InAl3P3As [Pmm2, No. 25] was studied in DFT-LDA, where its cell volume equals 173.6 Å³ and its number of formula units Z equals 1.
GdY3O6 [Ia-3] was studied in r2SCAN meta-GGA, where its volume of the unit cell equals 1211 Å³, its number of atoms in the cell equals 80 and its volume per atom equals 15.14 Å³.
Within DFT (PBEsol), Ag3Cd [Pm-3m, No. 221] is found to have a volume of the conventional unit cell of 69.43 Å³, a number of formula units Z of 1 and a volume per atom of 17.36 Å³.
SiO2 [I4/m, No. 87] was studied in r2SCAN meta-GGA, where its unit cell volume (24 atoms) equals 226.0 Å³ and its volume per atom equals 9.416 Å³.
Ag2PbS3 [Cmc21] was studied in DFT (PBEsol), where its unit cell volume (24 atoms) equals 589.1 Å³ and its volume per atom equals 24.55 Å³.
Within r2SCAN meta-GGA, WMoSi4 [I4_1/amd, No. 141] is found to have a cell volume V of 321.9 Å³ and a number of atoms in the cell of 24.
chalcopyrite AgGaTe2 was studied in r2SCAN+rVV10, where its cell volume V equals 482.2 Å³, its number of formula units Z equals 4 and its volume per atom equals 30.14 Å³.
Within r2SCAN meta-GGA, MgTa4Rh5 [P4/mmm, No. 123] is found to have a conventional cell volume of 155.0 Å³ and a number of atoms in the cell of 10.
Within r2SCAN meta-GGA, CoAuAg4Sn6 [P-3m1] is found to have a volume of the unit cell (Z = 1) of 262.5 Å³.
Within DFT (PBEsol), Ni3Al4 [C2/m] is found to have a unit cell volume of 196.1 Å³ and a number of formula units Z of 2.
TiV4W [F-43m, No. 216] was studied in PET-OMat-S (machine-learned potential), where its cell volume V (24 atoms) equals 347.9 Å³.
BaMgO2 [P3_121, No. 152] was studied in r2SCAN meta-GGA, where its unit cell volume (Z = 3) equals 203.6 Å³.
1T-NbSe2 was studied in HSE06+D3(BJ), where its unit cell volume (Z = 1) equals 59.67 Å³.
Within DFT (PBEsol), Cr2Ru [Fd-3m, No. 227] is found to have a volume of the conventional unit cell of 285.8 Å³, a number of atoms in the cell of 24 and a volume per atom of 11.91 Å³.
Within r2SCAN meta-GGA, cubic Laves phase TaCo2 is found to have a volume of the conventional unit cell of 308.2 Å³ and a number of atoms in the cell of 24.
HfPo [P6_3/mmc, No. 194] was studied in HSE06 hybrid DFT, where its conventional cell volume (4 atoms) equals 102.1 Å³ and its volume per atom equals 25.52 Å³.